C10H16Cu2I2NP (space group P-1) by r2SCAN+rVV10 -> ⟨V_Bader⟩(N) 12.0 Å^3, ⟨V_Bader⟩(H) 6.6 Å^3, ⟨V_Bader⟩(Cu) 14.9 Å^3, ⟨V_Bader⟩(C) 10.3 Å^3, ⟨V_Bader⟩(P) 11.4 Å^3, ⟨V_Bader⟩(I) 47.4 Å^3
Rb4(O2)3 (space group P1) by r²SCAN -> ⟨V_Bader⟩(Rb) 25.4 Å^3, ⟨V_Bader⟩(O) 15.6 Å^3
In6 La1 Sn1 (space group Cmmm, orthorhombic) by r²SCAN -> ⟨V_Bader⟩(La) 24.2 Å^3, ⟨V_Bader⟩(In) 27.1 Å^3, ⟨V_Bader⟩(Sn) 29.3 Å^3
Ag1 Au1 Ga1 Mg2 (space group P2₁/m, monoclinic) by r²SCAN -> ⟨V_Bader⟩(Mg) 6.6 Å^3, ⟨V_Bader⟩(Ag) 26.2 Å^3, ⟨V_Bader⟩(Au) 33.3 Å^3, ⟨V_Bader⟩(Ga) 18.5 Å^3
Al1 Cu1 Hf1 Ni1 (space group P6₃mc, hexagonal) by r²SCAN -> ⟨V_Bader⟩(Hf) 13.8 Å^3, ⟨V_Bader⟩(Ni) 18.9 Å^3, ⟨V_Bader⟩(Cu) 17.2 Å^3, ⟨V_Bader⟩(Al) 8.4 Å^3
ordered Ta₀.₇₅Nb₀.₂₅Mn (space group Pmmm, orthorhombic) by r²SCAN -> ⟨V_Bader⟩(Ta) 14.6 Å^3, ⟨V_Bader⟩(Nb) 13.9 Å^3, ⟨V_Bader⟩(Mn) 13.8 Å^3
Pt6 Sn1 Y2 (space group C2/m, monoclinic) by r²SCAN -> ⟨V_Bader⟩(Y) 14.6 Å^3, ⟨V_Bader⟩(Pt) 20.9 Å^3, ⟨V_Bader⟩(Sn) 15.4 Å^3
Li3 S4 U1 (space group P2/c, monoclinic) by r²SCAN -> ⟨V_Bader⟩(Li) 3.8 Å^3, ⟨V_Bader⟩(U) 18.0 Å^3, ⟨V_Bader⟩(S) 30.9 Å^3
Fe6 La2 Si6 Sr1 (space group I4/mmm, tetragonal) by r²SCAN -> ⟨V_Bader⟩(Sr) 17.6 Å^3, ⟨V_Bader⟩(La) 20.4 Å^3, ⟨V_Bader⟩(Fe) 14.1 Å^3, ⟨V_Bader⟩(Si) 19.5 Å^3
Br12 Hg1 Ni5 (space group C2/m, monoclinic) by r2SCAN+U+rVV10 -> ⟨V_Bader⟩(Hg) 19.8 Å^3, ⟨V_Bader⟩(Ni) 11.2 Å^3, ⟨V_Bader⟩(Br) 30.6 Å^3
Sr2Al6O11 (space group Pnnm) by r²SCAN -> ⟨V_Bader⟩(Sr) 17.4 Å^3, ⟨V_Bader⟩(Al) 3.4 Å^3, ⟨V_Bader⟩(O) 15.5 Å^3
Ga1 Hf1 Rh1 Sc1 (space group P4mm, tetragonal) by r²SCAN -> ⟨V_Bader⟩(Sc) 11.2 Å^3, ⟨V_Bader⟩(Hf) 14.5 Å^3, ⟨V_Bader⟩(Rh) 23.4 Å^3, ⟨V_Bader⟩(Ga) 22.0 Å^3
6H-CaAlSi (space group P6₃/mmc, hexagonal) by r²SCAN -> ⟨V_Bader⟩(Ca) 14.7 Å^3, ⟨V_Bader⟩(Al) 14.0 Å^3, ⟨V_Bader⟩(Si) 38.1 Å^3
La2 Mg1 O6 Pt1 (space group R3̄, rhombohedral) by r²SCAN -> ⟨V_Bader⟩(La) 17.7 Å^3, ⟨V_Bader⟩(Mg) 4.3 Å^3, ⟨V_Bader⟩(Pt) 11.8 Å^3, ⟨V_Bader⟩(O) 12.0 Å^3
B2 Br15 Tb10 (space group P1̄, triclinic) by r2SCAN+rVV10 -> ⟨V_Bader⟩(Tb) 17.9 Å^3, ⟨V_Bader⟩(B) 23.0 Å^3, ⟨V_Bader⟩(Br) 35.2 Å^3
Ag2 Au5 La5 (space group C2/m, monoclinic) by r²SCAN -> ⟨V_Bader⟩(La) 23.3 Å^3, ⟨V_Bader⟩(Ag) 22.9 Å^3, ⟨V_Bader⟩(Au) 30.6 Å^3
KAgMnBr6 (space group P312) by r2SCAN+U+rVV10 -> ⟨V_Bader⟩(K) 22.0 Å^3, ⟨V_Bader⟩(Ag) 16.6 Å^3, ⟨V_Bader⟩(Mn) 11.6 Å^3, ⟨V_Bader⟩(Br) 38.3 Å^3
Ag1 Ba1 Mg1 Sb2 (space group I4̄m2, tetragonal) by r2SCAN+rVV10 -> ⟨V_Bader⟩(Ba) 28.8 Å^3, ⟨V_Bader⟩(Mg) 7.2 Å^3, ⟨V_Bader⟩(Ag) 25.2 Å^3, ⟨V_Bader⟩(Sb) 40.3 Å^3
C₉H₁₁BBrF₄FeO₂Sb (space group P1̄, triclinic) by r2SCAN+rVV10 -> ⟨V_Bader⟩(Br) 39.0 Å^3, ⟨V_Bader⟩(F) 15.6 Å^3
Hf1 Np1 S6 Sr2 (space group P2₁/c, monoclinic) by r²SCAN -> ⟨V_Bader⟩(Sr) 19.1 Å^3, ⟨V_Bader⟩(Np) 18.9 Å^3, ⟨V_Bader⟩(Hf) 12.3 Å^3, ⟨V_Bader⟩(S) 29.9 Å^3
Cl2 Cs1 N2 O6 (space group P1̄, triclinic) by r²SCAN -> ⟨V_Bader⟩(Cs) 38.0 Å^3, ⟨V_Bader⟩(N) 5.7 Å^3, ⟨V_Bader⟩(Cl) 27.7 Å^3, ⟨V_Bader⟩(O) 16.8 Å^3
O12 P4 Sb1 (space group P2₁, monoclinic) by r²SCAN -> ⟨V_Bader⟩(Sb) 13.3 Å^3, ⟨V_Bader⟩(P) 2.9 Å^3, ⟨V_Bader⟩(O) 16.8 Å^3
F7 Ta1 Tl2 (space group C2/c, monoclinic) by r²SCAN -> ⟨V_Bader⟩(Tl) 30.2 Å^3, ⟨V_Bader⟩(Ta) 8.5 Å^3, ⟨V_Bader⟩(F) 14.4 Å^3
F3 N4 Sr8 (space group C2/m, monoclinic) by r²SCAN -> ⟨V_Bader⟩(Sr) 19.9 Å^3, ⟨V_Bader⟩(N) 22.4 Å^3, ⟨V_Bader⟩(F) 16.2 Å^3